1. monoclinic Sb$_2$Se$_4$Te (C2/m, no. 12): rev-vdW-DF2 (remark: doubtful: the cell and its end members may not have kept one structure) energy of mixing from Sb2Te5 and Sb2Se5 in the C2/m structure -42.61 meV/atom